DFT results

tetragonal Hf₂AuZn [P4/mmm] by r2SCAN -> interband contribution to ε2 at 3 eV 10, interband contribution to ε2 at 5 eV 8.8
trigonal Pd₁₃Tl₉ [P-3m1] by r2SCAN -> interband contribution to ε2 at 3 eV 8.7, interband contribution to ε2 at 5 eV 7.0
MgRu2B2 [P4/mbm] by r2SCAN -> interband contribution to ε2 at 0.5 eV 12, interband contribution to ε2 at 0.75 eV 20, interband contribution to ε2 at 1 eV 58, interband contribution to ε2 at 1.25 eV 31, interband contribution to ε2 at 1.5 eV 24, interband contribution to ε2 at 2 eV 19
La2AgGa [P4/mmm] by r2SCAN -> interband contribution to ε2 at 3 eV 9.4, interband contribution to ε2 at 5 eV 6.9
tetragonal Ti₂CrNiRh₂Al₂ [P-4m2] by r2SCAN -> interband contribution to ε2 at 3 eV 19, interband contribution to ε2 at 5 eV 10
rhombohedral BaSn₂P₂ [R-3m] by r2SCAN+rVV10 -> interband contribution to ε2 at 0.5 eV 1.5, interband contribution to ε2 at 0.75 eV 3.1, interband contribution to ε2 at 1 eV 5.6, interband contribution to ε2 at 1.25 eV 9.4, interband contribution to ε2 at 1.5 eV 14, interband contribution to ε2 at 2 eV 15
rhombohedral YSc₂ [R-3m] by r2SCAN -> interband contribution to ε2 at 0.5 eV 60, interband contribution to ε2 at 0.75 eV 34, interband contribution to ε2 at 1 eV 26, interband contribution to ε2 at 1.25 eV 29, interband contribution to ε2 at 1.5 eV 25, interband contribution to ε2 at 2 eV 20
orthorhombic Sc₈Ru₂Au [Imm2] by r2SCAN -> interband contribution to ε2 at 0.5 eV 46, interband contribution to ε2 at 0.75 eV 24, interband contribution to ε2 at 1 eV 17, interband contribution to ε2 at 1.25 eV 24, interband contribution to ε2 at 1.5 eV 28, interband contribution to ε2 at 2 eV 20
Zr5InSn3 [P63/mcm] by r2SCAN -> interband contribution to ε2 at 0.5 eV 55, interband contribution to ε2 at 0.75 eV 30, interband contribution to ε2 at 1 eV 25, interband contribution to ε2 at 1.25 eV 20, interband contribution to ε2 at 1.5 eV 22, interband contribution to ε2 at 2 eV 20
orthorhombic SrAu₂Al [Pnma] by r2SCAN -> interband contribution to ε2 at 3 eV 8.8, interband contribution to ε2 at 5 eV 5.1
hexagonal Zr₅PtSb₃ [P6₃/mcm] by r2SCAN -> interband contribution to ε2 at 0.5 eV 56, interband contribution to ε2 at 0.75 eV 41, interband contribution to ε2 at 1 eV 44, interband contribution to ε2 at 1.25 eV 34, interband contribution to ε2 at 1.5 eV 23, interband contribution to ε2 at 2 eV 19
tetragonal MgTi₂Sn [P4/mmm] by r2SCAN -> interband contribution to ε2 at 3 eV 13, interband contribution to ε2 at 5 eV 11
monoclinic Cu₃Sn₄ [C2/m] by r2SCAN -> interband contribution to ε2 at 3 eV 11, interband contribution to ε2 at 5 eV 5.1
tetragonal Rh₄ZnIn₃ [P4/mmm] by r2SCAN -> interband contribution to ε2 at 0.5 eV 25, interband contribution to ε2 at 0.75 eV 22, interband contribution to ε2 at 1 eV 24, interband contribution to ε2 at 1.25 eV 22, interband contribution to ε2 at 1.5 eV 22, interband contribution to ε2 at 2 eV 19
CrRhAl2 [Fm-3m] by r2SCAN -> interband contribution to ε2 at 3 eV 11, interband contribution to ε2 at 5 eV 8.6
tetragonal La₂Rh₃PdGa₄ [P-4m2] by r2SCAN -> interband contribution to ε2 at 3 eV 11, interband contribution to ε2 at 5 eV 6.0
Fe2RhCu [P4/mmm] by r2SCAN -> interband contribution to ε2 at 0.5 eV 49, interband contribution to ε2 at 0.75 eV 30, interband contribution to ε2 at 1 eV 26, interband contribution to ε2 at 1.25 eV 29, interband contribution to ε2 at 1.5 eV 30, interband contribution to ε2 at 2 eV 24
orthorhombic BaSrAgGe₃ [Fmmm] by r2SCAN -> interband contribution to ε2 at 3 eV 11, interband contribution to ε2 at 5 eV 7.0
hexagonal Sc₆PtAs₂ [P-62m] by r2SCAN -> interband contribution to ε2 at 3 eV 9.0, interband contribution to ε2 at 5 eV 9.0
Sc2HfSe4 [Cmmm] by r2SCAN -> interband contribution to ε2 at 3 eV 7.1, interband contribution to ε2 at 5 eV 7.8
RuRhGaSn [F-43m] by r2SCAN -> interband contribution to ε2 at 0.5 eV 38, interband contribution to ε2 at 0.75 eV 29, interband contribution to ε2 at 1 eV 25, interband contribution to ε2 at 1.25 eV 23, interband contribution to ε2 at 1.5 eV 20, interband contribution to ε2 at 2 eV 20
tetragonal CuIn₅ [I4/mcm] by r2SCAN -> interband contribution to ε2 at 3 eV 6.2, interband contribution to ε2 at 5 eV 2.1
orthorhombic MoCrNiRh [Pmmm] by r2SCAN -> interband contribution to ε2 at 3 eV 28, interband contribution to ε2 at 5 eV 8.2
tetragonal Ba₂CaPt₄In₃ [P-4m2] by r2SCAN -> interband contribution to ε2 at 0.5 eV 72, interband contribution to ε2 at 0.75 eV 37, interband contribution to ε2 at 1 eV 21, interband contribution to ε2 at 1.25 eV 25, interband contribution to ε2 at 1.5 eV 19, interband contribution to ε2 at 2 eV 11